Hg8Cd7TaTe8S8 (space group P1) | r2SCAN+rVV10 (remark: the magnetic order is undecided) | largest atom-resolved magnetic moment 0.85 Bohr magnetons | magnetisation μ0M 0.00 T | abs(P(EF)) 0.00 % | ferromagnetic stabilization energy relative to the lowest competing magnetic order -2 meV per magnetic atom